yttrium indium tin oxide Y<sub>4</sub>InSnO (Cmcm, orthorhombic) by DFT-r2SCAN → Y–O nearest-neighbor distance 2.31 Å, Y–In nearest-neighbor distance 3.10 Å, Y–Sn nearest-neighbor distance 3.25 Å